Computed values

r2SCAN+rVV10 predicts that barium manganese sulfide (BaMnS2) [Cmcm, No. 63] has a 11 component of the elastic stiffness tensor in Voigt notation of 103 GPa, a 12 component of the elastic stiffness tensor in Voigt notation of 48.3 GPa, a 13 component of the elastic stiffness tensor in Voigt notation of 25.6 GPa, a 22 component of the elastic stiffness tensor in Voigt notation of 94.3 GPa, a 23 component of the elastic stiffness tensor in Voigt notation of 31.5 GPa and a 33 component of the elastic stiffness tensor in Voigt notation of 69.6 GPa. r2SCAN+U predicts that aluminum vanadium fluoride (Al2VF9) [P-3m1, No. 164] has a rigidity modulus of 67.8 GPa, a Young's modulus (Y) of 173 GPa, a transverse contraction ratio of 0.28, a density ρ of 3.04 g/cm^3, a modulus of hydrostatic compression of 128 GPa and an A^U of 1.8. GGA-PBEsol predicts that zirconium molybdenum tungsten oxide (ZrMoWO8) [Cm, No. 8] (under uniaxial strain of +0.75% in the [010] direction) has a longest O–neighbour distance in the first coordination sphere of 1.821 Å and a ⟨ε_⊥⟩ of -0.482 %. r2SCAN+U predicts that Sr7CaMn3Ti5O24 [Cm, No. 8] has an electron DOS effective mass of 0.98 m_0, a N_c at 300 K of 2.4e+19 cm^-3, a separation between the lowest conduction band and the next one of the same spin of 0.05 eV, a hole mass of 1.8 m_0, a valence band DOS mass of 3.3 m_0 and a hole effective density of states (Nv) at 300 K of 1.5e+20 cm^-3.